First-principles data

[HSE] amorphous SiO2, Lu on Si's site, mean over sites (remark: this method missed its lab check; a learned potential made the glass; HSE06 spreads holes too much in silica): 0 → -1 charge transition level above the valence band top, atoms fixed in the relaxed structure of charge state 0 = 4.03 eV, energy separation from the vertical 0 → -1 level up to the conduction band edge = 3.46 eV, -1 → 0 charge transition level above the valence band top, atoms fixed in the relaxed structure of charge state -1 = 0.83 eV, energy separation from the vertical -1 → 0 level up to the conduction band edge = 6.66 eV